First-principles data

H4Li2Mg [I4/mmm, tetragonal] | r²SCAN+rVV10 | volume 9 Å³ per atom
Cu3S2Tl [P-3m1, trigonal] | HSE06 hybrid DFT | formation energy -0.3 eV per atom; vs observed: Cu3S2Tl (C2/m): formation enthalpy -159.2 kJ/mol, or -0.275 eV/atom (298 K, EMF)